First-principles data

copper molybdenum oxide Cu₃MoO₆ (P1, no. 1), compare: mixture by LDA → LDA equilibrium volume 10.43 A^3/atom, LDA-calculated formation enthalpy ΔH_f at 0 K -1.269 eV/atom, highest LDA on-site magnetic moment 0.16 Bohr magnetons